DFT results

Calculations on holes in Sc2TeS2 (Immm) with r2SCAN + spin-orbit coupling (remark: The undoped crystal's own electrons and holes change the coefficient by 10 μV/K or more up to 10¹⁸ per cm³ at 900 K, and the second set's often at heavier doping and lower temperature too. Those values hang on the gap, and on giving electrons and holes the same relaxation time. r2SCAN usually makes a gap too narrow. HSE06 gives these bands a gap of 1.43 eV) yield a highest power factor over relaxation time (with a coefficient of at least 100 microvolt per K, 300 K) of 3.2 ×10¹⁰ W/(m K² s) and a highest power factor over relaxation time (with a coefficient of at least 100 microvolt per K, 600 K) of 16 ×10¹⁰ W/(m K² s).
With r2SCAN + spin-orbit coupling, we obtain for holes in Cu2CdGeTeSe3 (Cm, No. 8) (remark: The undoped crystal's own electrons and holes change the coefficient by 10 μV/K or more up to 10¹⁸ per cm³ at 300 K, up to 10¹⁹ at 600 K and up to 10²⁰ at 900 K, and the second set's often at heavier doping and lower temperature too. Those values, of which some even have their sign reversed, hang on the gap, and on giving electrons and holes the same relaxation time. r2SCAN usually makes a gap too narrow. HSE06 gives these bands a gap of 0.72 eV) a highest power factor over relaxation time (with a coefficient of at least 100 microvolt per K, 300 K) of 6.8 ×10¹⁰ W/(m K² s).
With r2SCAN + spin-orbit coupling, we obtain for electrons in the conduction band of Dy3InC (Pm-3m, No. 221) (remark: The undoped crystal's own electrons and holes change the coefficient by 10 μV/K or more up to 10²⁰ per cm³ at 300 K, up to 10²⁰ at 600 K and up to 10²¹ at 900 K, and the second set's often at heavier doping and lower temperature too. Those values hang on the overlap, and on giving electrons and holes the same relaxation time. r2SCAN can close a real gap. In the DFT code and without spin-orbit coupling, HSE06 gives these bands no gap) a highest power factor over relaxation time (300 K) of 5.7 ×10¹⁰ W/(m K² s), a highest power factor over relaxation time (600 K) of 18 ×10¹⁰ W/(m K² s) and a highest power factor over relaxation time (900 K) of 31 ×10¹⁰ W/(m K² s).
With r2SCAN + spin-orbit coupling, we obtain for electrons in the conduction band of Mg3In2S6 (R3, No. 146) a highest power factor over relaxation time (300 K) of 2.2 ×10¹⁰ W/(m K² s), a highest power factor over relaxation time (600 K) of 5.8 ×10¹⁰ W/(m K² s) and a highest power factor over relaxation time (900 K) of 10 ×10¹⁰ W/(m K² s).
Calculations on electrons in the conduction band of CaZnSn (P6_3/mmc, No. 194) with HSE06 + spin-orbit coupling yield a highest power factor over relaxation time (300 K) of 19 ×10¹⁰ W/(m K² s), a highest power factor over relaxation time (600 K) of 61 ×10¹⁰ W/(m K² s) and a highest power factor over relaxation time (900 K) of 100 ×10¹⁰ W/(m K² s).
With r2SCAN + spin-orbit coupling, we obtain for electrons in the conduction band of anti-bixbyite magnesium nitride a highest power factor over relaxation time (300 K) of 1.9 ×10¹⁰ W/(m K² s), a highest power factor over relaxation time (600 K) of 5.1 ×10¹⁰ W/(m K² s) and a highest power factor over relaxation time (900 K) of 9.2 ×10¹⁰ W/(m K² s).
Calculations on electrons in the conduction band of ordered MgTe0.5Se0.5 (I-42d, No. 122) with r2SCAN + spin-orbit coupling yield a highest power factor over relaxation time (with a coefficient of at least 100 microvolt per K, 300 K) of 1.8 ×10¹⁰ W/(m K² s) and a highest power factor over relaxation time (with a coefficient of at least 100 microvolt per K, 600 K) of 20 ×10¹⁰ W/(m K² s).
With r2SCAN + spin-orbit coupling, we obtain for electrons in the conduction band of InSiSe3 (P-31m, No. 162) a highest power factor over relaxation time (with a coefficient of at least 100 microvolt per K, 300 K) of 1.6 ×10¹⁰ W/(m K² s) and a highest power factor over relaxation time (with a coefficient of at least 100 microvolt per K, 600 K) of 20 ×10¹⁰ W/(m K² s).
Calculations on holes in Ba3MoO6 (R-3, No. 148) with HSE06 + spin-orbit coupling (remark: The holes are so heavy that they may hop rather than move in bands, which the calculation assumes) yield a highest power factor over relaxation time (300 K) of 9.1 ×10¹⁰ W/(m K² s), a highest power factor over relaxation time (600 K) of 14 ×10¹⁰ W/(m K² s) and a highest power factor over relaxation time (900 K) of 15 ×10¹⁰ W/(m K² s).
Calculations on electrons in the conduction band of beryllium selenide (P4_2/mnm, No. 136) with r2SCAN + spin-orbit coupling yield a highest power factor over relaxation time (with a coefficient of at least 100 microvolt per K, 600 K) of 16 ×10¹⁰ W/(m K² s) and a highest power factor over relaxation time (with a coefficient of at least 100 microvolt per K, 900 K) of 39 ×10¹⁰ W/(m K² s).
Calculations on electrons in the conduction band of Al2Si2O7 (C2/m, No. 12) with HSE06 + spin-orbit coupling yield a highest power factor over relaxation time (300 K) of 2.7 ×10¹⁰ W/(m K² s), a highest power factor over relaxation time (600 K) of 7.5 ×10¹⁰ W/(m K² s) and a highest power factor over relaxation time (900 K) of 14 ×10¹⁰ W/(m K² s).
Calculations on holes in MgHfWO6 (P42nm) with HSE06 + spin-orbit coupling yield a highest power factor over relaxation time (300 K) of 5.9 ×10¹⁰ W/(m K² s), a highest power factor over relaxation time (600 K) of 15 ×10¹⁰ W/(m K² s) and a highest power factor over relaxation time (900 K) of 24 ×10¹⁰ W/(m K² s).
With HSE06 + spin-orbit coupling, we obtain for electrons in the conduction band of Mg2ZnO3 (P-3m1, No. 164) a highest power factor over relaxation time (300 K) of 2.4 ×10¹⁰ W/(m K² s), a highest power factor over relaxation time (600 K) of 6.6 ×10¹⁰ W/(m K² s) and a highest power factor over relaxation time (900 K) of 12 ×10¹⁰ W/(m K² s).
Calculations on electrons in the conduction band of CdZnTeSe (Cc, No. 9) with r2SCAN + spin-orbit coupling yield a highest power factor over relaxation time (300 K) of 1.3 ×10¹⁰ W/(m K² s), a highest power factor over relaxation time (600 K) of 3.4 ×10¹⁰ W/(m K² s) and a highest power factor over relaxation time (900 K) of 6.2 ×10¹⁰ W/(m K² s).
With r2SCAN + spin-orbit coupling, we obtain for electrons in the conduction band of CdZn2Te3 (Cc, No. 9) a highest power factor over relaxation time (with a coefficient of at least 100 microvolt per K, 600 K) of 3.4 ×10¹⁰ W/(m K² s).
Calculations on holes in lanthanum beryllate (C2/c, No. 15) with r2SCAN + spin-orbit coupling yield a highest power factor over relaxation time (300 K) of 11 ×10¹⁰ W/(m K² s), a highest power factor over relaxation time (600 K) of 25 ×10¹⁰ W/(m K² s) and a highest power factor over relaxation time (900 K) of 33 ×10¹⁰ W/(m K² s).
Calculations on holes in Ca3AsN (Pnma) with HSE06 + spin-orbit coupling yield a highest power factor over relaxation time (300 K) of 5.5 ×10¹⁰ W/(m K² s), a highest power factor over relaxation time (600 K) of 18 ×10¹⁰ W/(m K² s) and a highest power factor over relaxation time (900 K) of 32 ×10¹⁰ W/(m K² s).
With r2SCAN + spin-orbit coupling, we obtain for electrons in the conduction band of lithium tetrafluoroborate (P3_121, No. 152) a highest power factor over relaxation time (300 K) of 3.5 ×10¹⁰ W/(m K² s), a highest power factor over relaxation time (600 K) of 10 ×10¹⁰ W/(m K² s) and a highest power factor over relaxation time (900 K) of 18 ×10¹⁰ W/(m K² s).
Calculations on holes in HgAsP (P3m1, No. 156) with HSE06 + spin-orbit coupling yield a highest power factor over relaxation time (300 K) of 22 ×10¹⁰ W/(m K² s), a highest power factor over relaxation time (600 K) of 70 ×10¹⁰ W/(m K² s) and a highest power factor over relaxation time (900 K) of 130 ×10¹⁰ W/(m K² s).
With r2SCAN + spin-orbit coupling, we obtain for electrons in the conduction band of Sr3Nb2O8 (R-3m, No. 166) a highest power factor over relaxation time (300 K) of 5.0 ×10¹⁰ W/(m K² s), a highest power factor over relaxation time (600 K) of 12 ×10¹⁰ W/(m K² s) and a highest power factor over relaxation time (900 K) of 20 ×10¹⁰ W/(m K² s).
With r2SCAN + spin-orbit coupling, we obtain for holes in Sr3Sc2Bi4 (C2/m, No. 12) (remark: The undoped crystal's own electrons and holes change the coefficient by 10 μV/K or more up to 10¹⁸ per cm³ at 300 K, up to 10²⁰ at 600 K and up to 10²⁰ at 900 K, and the second set's often at heavier doping and lower temperature too. Those values hang on the gap, and on giving electrons and holes the same relaxation time. r2SCAN usually makes a gap too narrow) a highest power factor over relaxation time (300 K) of 5.1 ×10¹⁰ W/(m K² s), a highest power factor over relaxation time (600 K) of 9.9 ×10¹⁰ W/(m K² s) and a highest power factor over relaxation time (900 K) of 12 ×10¹⁰ W/(m K² s).
Calculations on electrons in the conduction band of lonsdaleite germanium with HSE06 + spin-orbit coupling yield a highest power factor over relaxation time (300 K) of 23 ×10¹⁰ W/(m K² s), a highest power factor over relaxation time (600 K) of 75 ×10¹⁰ W/(m K² s) and a highest power factor over relaxation time (900 K) of 150 ×10¹⁰ W/(m K² s).
With r2SCAN + spin-orbit coupling, we obtain for electrons in the conduction band of Zn3WN4 (I-42m, No. 121) a highest power factor over relaxation time (300 K) of 12 ×10¹⁰ W/(m K² s), a highest power factor over relaxation time (600 K) of 30 ×10¹⁰ W/(m K² s) and a highest power factor over relaxation time (900 K) of 47 ×10¹⁰ W/(m K² s).
Calculations on electrons in the conduction band of K2Na(NH2)3 (P4_2/m, No. 84) with HSE06 + spin-orbit coupling yield a highest power factor over relaxation time (300 K) of 2.9 ×10¹⁰ W/(m K² s), a highest power factor over relaxation time (600 K) of 8.2 ×10¹⁰ W/(m K² s) and a highest power factor over relaxation time (900 K) of 15 ×10¹⁰ W/(m K² s).